At the r2SCAN+rVV10 level, C₁₄H₂₈CuN₂O₁₂S₂ in P1̄, triclinic shows an elastic constant (C11) of 37.3 GPa, an elastic constant (C12) of 17.3 GPa, an elastic constant (C13) of 9.1 GPa, an elastic constant (C22) of 30.3 GPa, an elastic constant (C23) of 15.3 GPa and an elastic constant (C33) of 25.9 GPa. At the r2SCAN level, CaPd5Sn3 in Cmcm shows an electrons per atom (filled shells, Pd 4d) of 9.4, a band centre from the Fermi level (filled shells, Pd 4d) of -3.11 eV, an electrons per atom (filled shells, Sn 5s) of 1.5, a band centre from the Fermi level (filled shells, Sn 5s) of -7.70 eV, an electrons per atom (filled shells, Sn 5p) of 2.8 and a band centre from the Fermi level (filled shells, Sn 5p) of -3.17 eV. At the r2SCAN+U level, AgCrPuO₆ in P3̄1c, trigonal shows a formation energy of -1.78 eV/atom. According to r2SCAN, In₂SnTe in I4̄2d, tetragonal has a density of 5.40 g/cm³, an energy above competing phases of 3 meV/atom, a cohesive energy of 2.82 eV/atom and a states at Fermi level of 0.00 per eV per atom. At the r2SCAN level, VZn in Cmme, orthorhombic shows a net magnetic moment of 0.00 μB/atom. According to r2SCAN, Y₂Ni₃RuSi₄ in P4̄m2, tetragonal has an interband ε2 (3 eV) of 12 and an interband ε2 (5 eV) of 7.9. According to PBEsol+DMFT, V₅Ge₃ in P6₃/mcm, hexagonal ((0001) plane strained biaxially by -1.5%) has a largest lasting moment of a d shell in the paramagnet of 0.548 μB, a largest instantaneous moment of a d shell of 2.002 μB and a mass enhancement of the quasiparticles of 1.514. According to r2SCAN, Ba₃ThRu₂O₉ in C2/c, monoclinic has a net magnetic moment of 0.00 μB/atom.